Computed values

Q: What does PET-MAD-S 1.6 (machine-learned potential) give for strontium silver lead sulfide (SrAg2PbS4) [I-42m] (+1.5% uniaxial strain along [100], other dimensions held)?
A: The lowest optical phonon at the zone centre (negative if imaginary) is 53.99 cm⁻¹.

Q: What does r²SCAN give for Sn2HfSiO8 [Cmm2]?
A: The lowest optical phonon at the zone centre (negative if imaginary) is 100.3 cm⁻¹, the mean lattice thermal conductivity at 300 K is 20.13 W/(m K) and the mean lattice thermal conductivity at 300 K with a single isotope of each element is 20.55 W/(m K).

Q: What does PBEsol give for scandium aluminum nitride (Sc6AlN7) [Immm] (-0.8% biaxial strain in the (001) plane)?
A: The lowest optical phonon at the zone centre (negative if imaginary) is 135.3 cm⁻¹.

Q: What does PBEsol give for Sr2Ru4Ge2AsP [Amm2] (+2% biaxial strain in the (100) plane, other dimensions held)?
A: The lowest optical phonon at the zone centre (negative if imaginary) is 103.0 cm⁻¹.

Task: estimate the r²SCAN result for HgZnSSe [R3m].
Answer: lowest optical phonon at the zone centre (negative if imaginary) 18.85 cm⁻¹

Q: What does r²SCAN give for strontium cobalt oxide (Sr3CoO6) [C2/m] (on the lattice of Ba3CoO6)?
A: The lowest optical phonon at the zone centre (negative if imaginary) is -179.1 cm⁻¹.

Q: What does PET-OMAD-S+D3(BJ) (machine-learned potential) give for Cd2Be3S2Te3 [R3m]?
A: The lowest optical phonon at the zone centre (negative if imaginary) is 29.50 cm⁻¹.

Q: What does r²SCAN give for titanium palladium germanide (TiPdGe) [P-62m] (+0.5% uniaxial strain along [11-20])?
A: The lowest optical phonon at the zone centre (negative if imaginary) is 80.55 cm⁻¹.

Q: What does r²SCAN give for W5Ag intermetallic [Cmmm] (+2% biaxial strain in the (001) plane, other dimensions held)?
A: The lowest optical phonon at the zone centre (negative if imaginary) is -51.44 cm⁻¹.

Q: What does PET-MAD-S 1.6 (machine-learned potential) give for copper arsenide (Cu4As) [I4/m]?
A: The lowest optical phonon at the zone centre (negative if imaginary) is 115.1 cm⁻¹.

Q: What does PET-OMat-S (machine-learned potential) give for AuSn2In intermetallic [I-4m2]?
A: The lowest optical phonon at the zone centre (negative if imaginary) is 18.73 cm⁻¹.

Q: What does PET-MAD-S 1.6 (machine-learned potential) give for Mg3BN3 [P4/mmm]?
A: The lowest optical phonon at the zone centre (negative if imaginary) is 157.4 cm⁻¹, the mean lattice thermal conductivity at 300 K is 17.86 W/(m K), the lattice thermal conductivity across the c axis at 300 K is 20.50 W/(m K), the lattice thermal conductivity along the c axis at 300 K is 12.57 W/(m K) and the mean lattice thermal conductivity at 300 K with a single isotope of each element is 18.60 W/(m K).

Q: What does PBEsol give for MgZn4S3Se2 [R3m]?
A: The lowest optical phonon at the zone centre (negative if imaginary) is 38.95 cm⁻¹.

Task: estimate the HSE06+D3(BJ) result for C7H13Cl2N [P212121].
Answer: lowest optical phonon at the zone centre (negative if imaginary) 26.92 cm⁻¹

Task: estimate the r²SCAN result for SnGeP2 [I-42d].
Answer: lowest optical phonon at the zone centre (negative if imaginary) 62.24 cm⁻¹

Task: estimate the PET-MAD-S 1.6+D3(BJ) (machine-learned potential) result for Fr3HF2 [P-3m1].
Answer: lowest optical phonon at the zone centre (negative if imaginary) 30.72 cm⁻¹

Q: What does PBEsol give for cobalt platinum nitride (Co3PtN) [Pm-3m] (-1% biaxial strain in the (001) plane)?
A: The lowest optical phonon at the zone centre (negative if imaginary) is 96.68 cm⁻¹.

Task: estimate the PET-OMat-S (machine-learned potential) result for InCuGeS3 [Ama2].
Answer: lowest optical phonon at the zone centre (negative if imaginary) 25.94 cm⁻¹

Task: estimate the PBEsol result for Na2LiRhCl6 [R3] (+1.6% uniaxial strain along [0001], other dimensions held).
Answer: lowest optical phonon at the zone centre (negative if imaginary) 58.78 cm⁻¹, mean electronic relative permittivity 3.082, long-wavelength refractive index (mean over directions) 1.756 and birefringence (extraordinary less ordinary index) -0.155

Q: What does PBEsol give for HfIrCoAl [F-43m]?
A: The lowest optical phonon at the zone centre (negative if imaginary) is 166.7 cm⁻¹.

Q: What does rVV10 give for Ir3Zn intermetallic [Cmmm]?
A: The lowest optical phonon at the zone centre (negative if imaginary) is 46.11 cm⁻¹.

Q: What does PET-OMat-S (machine-learned potential) give for Sr2IrRuFe2Pb4 [C222]?
A: The lowest optical phonon at the zone centre (negative if imaginary) is -49.29 cm⁻¹.

Task: estimate the LDA result for zinc tin antimonide (ZnSnSb2) [I-42d] (+3.6% biaxial strain in the (001) plane, other dimensions held).
Answer: lowest optical phonon at the zone centre (negative if imaginary) 52.07 cm⁻¹

Q: What does HSE06+D3(BJ) give for titanium niobium selenide (TiNbSe4) [P2/m] (-2% biaxial strain in the (001) plane)?
A: The lowest optical phonon at the zone centre (negative if imaginary) is 130.0 cm⁻¹.